Simulation summary

r2SCAN run on RbO2Cl (space group Cmcm) finished: maximum distance from O to its first-shell neighbors = 1.573 Å